First-principles data

[r2SCAN+U] BaLaMnNbO6 (P1), at 300 K: median phonon MFP for thermal transport = 32 nm, median heat-carrier speed = 2.9 km s⁻¹, κ-weighted median phonon relaxation time = 9.9 ps
[DFT (r2SCAN)] monoclinic Y3Au2Si4 (C2/m): bare plasma frequency ω_pl = 3.40 eV, root mean square (RMS) electron velocity on the Fermi surface = 4.89 ×10⁵ m/s, figure of merit ρ_0λ = 22.7 ×10⁻¹⁶ Ω m², minimum plasma frequency = 2.98 eV, Drude plasma energy (maximum over directions) = 3.93 eV, product of resistivity and electron mean free path along the most favourable axis = 18.4 ×10⁻¹⁶ Ω m²